Calculated properties

| formula | space group | system | functional | theoretical energy gap [eV] | experimental value |
|---|---|---|---|---|---|
| Mg₃₀AlTiO₃₂ | P4/mmm | - | hybrid DFT (HSE06) | 0.58 | - |
| CaCu2Ga3 | P6/mmm | - | DFT (r2SCAN) | 0.00 | - |
| Y₃AlSe₂ | Immm | - | hybrid DFT (HSE06) | 0.00 | - |
| NaBaAgVSe₄ | I-4 | - | vdW-DF-cx | 0.00 | - |
| La₈MgHf₄O₂₀ | Pm | - | hybrid DFT (HSE06) | 1.51 | - |
| zinc titanium nitride | P2₁ | - | r2SCAN+rVV10 | 2.16 | - |
| BiInS2 | Cmcm | - | hybrid DFT (HSE06) | 0.00 | - |
| Sc₂WO₆ | P321 | - | GW (G0W0@r2SCAN) | 4.84 | - |
| Pd₅Bi | C2/m | - | DFT (r2SCAN) | 0.00 | - |
| bismuthinite (Bi2S3) | Pnma | -0.75% biaxial strain in the (100) plane | GW (G0W0@r2SCAN) | 1.86 | unstrained Bi2S3 (Pnma): band gap 1.3 eV (direct) |
| K₄SrI₆ | R-3c | - | hybrid DFT (HSE06) | 4.74 | - |
| Hf2MoTiO8 | C222 | - | DFT (r2SCAN) | 0.00 | - |